[DFT (r2SCAN)] Ba2CeO6Pt [Fm-3m, no. 225]: bulk modulus B = 153 GPa
[DFT (PBEsol)] α-germanium monotelluride, -1% (0001) biaxial strain: bulk modulus B = 46 GPa; vs measured: unstrained GeTe (R3m): bulk modulus = 49.9 GPa
[PET-OMAD-S (machine-learned potential)] scandium arsenide [Fm-3m, no. 225], same cell size and shape as ScP: bulk modulus B = 126 GPa
[PET-OMAD-S (machine-learned potential)] IPSr2 [R-3m, no. 166]: bulk modulus B = 29 GPa
[DFT (r2SCAN)] B6MoTiW [R3m, no. 160]: bulk modulus B = 301 GPa
[r2SCAN+rVV10] SrMg2Bi2 [P-3m1]: bulk modulus B = 38 GPa
[optB88-vdW] rock-salt titanium monoboride: bulk modulus B = 173 GPa
[DFT (PBEsol)] BeHgS2 [R3m, no. 160], uniaxially strained by +2.4% along [0001]: bulk modulus B = 67 GPa
[r2SCAN+rVV10] AgRbTe3Ti [P21/m, no. 11]: bulk modulus B = 28 GPa
[DFT (PBEsol)] Au3CsS2 [P-3m1, no. 164]: bulk modulus B = 12 GPa
[PET-OMAD-S (machine-learned potential)] barium hexafluorotitanate [R-3m, no. 166]: bulk modulus B = 54 GPa
[DFT (PBEsol)] B4 zinc(II) oxide, at p = 8 GPa: bulk modulus B = 182 GPa; vs measured: ZnO (P63mc) at ambient pressure: bulk modulus = 139.4 GPa (adiabatic)
[DFT (PBEsol)] bcc strontium: bulk modulus B = 13 GPa; vs measured: Sr (fcc, Fm-3m): bulk modulus = 12 GPa
[DFT (PBEsol)] TlSbTe2 [R-3m]: bulk modulus B = 37 GPa
[PET-MAD-S 1.6 (machine-learned potential)] fluorite-type Ga2Pt: bulk modulus B = 109 GPa
[r2SCAN+rVV10] Bi2GeO5 [Cmc21, no. 36]: bulk modulus B = 80 GPa